Crystal & Space group & System & Functional & Remark & Result \\
\hline
bixbyite In2O3 & Ia-3, cubic & Mg–F defect pair (Mg(In)–F(i)) & PBE0 & Mg_In–F_i can rearrange into a lower defect; F_i can rearrange into a lower defect & binding energy of the complex (isolated defects minus complex) for (Mg(In)–F(i))^- from Mg(In)^- + F(i)^0 0.40 eV; binding energy of the complex (isolated defects minus complex) for (Mg(In)–F(i))^2- from Mg(In)^- + F(i)^- -0.30 eV \\
monoclinic HfO2 & - & W–H defect pair (W(Hf)–H(i)) & DFT-HSE06 & some electrons of W_Hf–H_i(-3) may be the host's own & binding energy of the complex (isolated defects minus complex) for (W(Hf)–H(i))^3- from W(Hf)^- + H(i)^- + e⁻ 0.47 eV \\
4H-SiC & - & B–Mg defect pair (B(Si)–Mg(Si)) & DFT-HSE06 & B_Si–Mg_Si can rearrange into a lower defect & binding energy of the complex (isolated defects minus complex) for EF at the VBM 0.74 eV; binding energy of the complex (isolated defects minus complex) for EF at midgap -0.39 eV; binding energy of the complex (isolated defects minus complex) for EF at the CBM -0.91 eV; binding energy of the complex (isolated defects minus complex) for neutral pair from neutral constituents 0.75 eV \\
hexagonal La2O3 & P-3m1 & Ge on La's site next to N on O's site & DFT-r2SCAN & the host may rearrange around N_O(+2) & binding energy of the complex (isolated defects minus complex) for (Ge(La)–N(O))^3+ from Ge(La)^+ + N(O)^2+ 0.88 eV \\
wurtzite AlN & P63mc & Ca on Al's site next to a vacancy of N & PBE0 & - & binding energy of the complex (isolated defects minus complex) for (Ca(Al)–V(N))^2+ from Ca(Al)^0 + V(N)^2+ 2.98 eV; binding energy of the complex (isolated defects minus complex) for (Ca(Al)–V(N))^+ from Ca(Al)^0 + V(N)^+ 2.39 eV; binding energy of the complex (isolated defects minus complex) for (Ca(Al)–V(N))^0 from Ca(Al)^- + V(N)^+ 1.65 eV; binding energy of the complex (isolated defects minus complex) for (Ca(Al)–V(N))^- from Ca(Al)^- + V(N)^0 1.28 eV; binding energy of the complex (isolated defects minus complex) for (Ca(Al)–V(N))^2- from Ca(Al)^- + V(N)^- 0.83 eV \\
α-quartz SiO2 & - & Hf–vacancy defect pair (Hf(Si)–V(Si)) & PBE0 & the host may rearrange around Hf_Si–v_Si(-1); Hf_Si–v_Si can rearrange into a lower defect & binding energy of the complex (isolated defects minus complex) for (Hf(Si)–V(Si))^- from Hf(Si)^0 + V(Si)^- 4.30 eV \\
GaN & - & Ge–In defect pair (Ge(Ga)–In(Ga)) & DFT-HSE06 & - & binding energy of the complex (isolated defects minus complex) for EF at the VBM 0.04 eV; binding energy of the complex (isolated defects minus complex) for EF at midgap 0.04 eV; binding energy of the complex (isolated defects minus complex) for EF at the CBM 0.04 eV; binding energy of the complex (isolated defects minus complex) for neutral pair from neutral constituents 0.04 eV \\
HfZrO4 & Pc, monoclinic & Ga–W defect pair (Ga(Hf)–W(Hf)), chemically ordered alloy & DFT-HSE06 & some electrons of Ga_Hf–W_Hf(-4) may be the host's own; some electrons of W_Hf(-3) may be the host's own; a level of Ga_Hf–W_Hf may be missing & binding energy of the complex (isolated defects minus complex) for (Ga(Hf)–W(Hf))^4- from Ga(Hf)^- + W(Hf)^3- -0.22 eV \\
alpha-Al2O3 & R-3c & F on O's site next to N on O's site & DFT-HSE06 & - & binding energy of the complex (isolated defects minus complex) for (F(O)–N(O))^3+ from F(O)^+ + N(O)^2+ -0.60 eV; binding energy of the complex (isolated defects minus complex) for (F(O)–N(O))^2+ from F(O)^+ + N(O)^+ -0.15 eV; binding energy of the complex (isolated defects minus complex) for (F(O)–N(O))^+ from F(O)^+ + N(O)^0 0.15 eV; binding energy of the complex (isolated defects minus complex) for (F(O)–N(O))^0 from F(O)^+ + N(O)^- 0.73 eV; binding energy of the complex (isolated defects minus complex) for (F(O)–N(O))^2- from F(O)^- + N(O)^- -0.06 eV \\
baddeleyite (ZrO2) & - & Ti–O defect pair (Ti(Zr)–O(i)) & DFT-HSE06 & the host may rearrange around Ti_Zr–O_i(-3) & binding energy of the complex (isolated defects minus complex) for (Ti(Zr)–O(i))^3- from Ti(Zr)^- + O(i)^2- -0.01 eV \\
ZnO & - & Mg–Zn defect pair (Mg(Zn)–Zn(i)) & PBE0 & Mg_Zn–Zn_i(+2) has rearranged away from the named sites & binding energy of the complex (isolated defects minus complex) for (Mg(Zn)–Zn(i))^2+ from Mg(Zn)^0 + Zn(i)^2+ 0.19 eV \\
beta-Ga2O3 & C2/m & N on O's site next to S on O's site & PBE0 & - & binding energy of the complex (isolated defects minus complex) for (N(O)–S(O))^3+ from N(O)^+ + S(O)^2+ 1.28 eV; binding energy of the complex (isolated defects minus complex) for (N(O)–S(O))^+ from N(O)^+ + S(O)^0 1.83 eV; binding energy of the complex (isolated defects minus complex) for (N(O)–S(O))^- from N(O)^- + S(O)^0 0.04 eV \\
alpha-quartz GeO2 & P3121, trigonal & Hf–Hf defect pair (Hf(Ge)–Hf(Ge)) & DFT-r2SCAN & - & binding energy of the complex (isolated defects minus complex) for (Hf(Ge)–Hf(Ge))^0 from Hf(Ge)^0 + Hf(Ge)^0 -0.13 eV \\
InGaZnO4 & P2/m, monoclinic & Hf–Hf defect pair (Hf(In)–Hf(In)), chemically ordered alloy & DFT-HSE06 & - & binding energy of the complex (isolated defects minus complex) for EF at the VBM 0.04 eV; binding energy of the complex (isolated defects minus complex) for EF at midgap 0.04 eV; binding energy of the complex (isolated defects minus complex) for EF at the CBM 0.04 eV; binding energy of the complex (isolated defects minus complex) for neutral pair from neutral constituents 0.04 eV \\
bixbyite Y2O3 & - & Ge–N defect pair (Ge(Y)–N(O)) & PBE0 & - & binding energy of the complex (isolated defects minus complex) for (Ge(Y)–N(O))^4+ from Ge(Y)^+ + N(O)^3+ 1.25 eV; binding energy of the complex (isolated defects minus complex) for (Ge(Y)–N(O))^3+ from Ge(Y)^+ + N(O)^2+ 1.17 eV; binding energy of the complex (isolated defects minus complex) for (Ge(Y)–N(O))^+ from Ge(Y)^+ + N(O)^0 1.02 eV; binding energy of the complex (isolated defects minus complex) for (Ge(Y)–N(O))^0 from Ge(Y)^+ + N(O)^- 1.37 eV; binding energy of the complex (isolated defects minus complex) for (Ge(Y)–N(O))^2- from Ge(Y)^- + N(O)^- 0.46 eV \\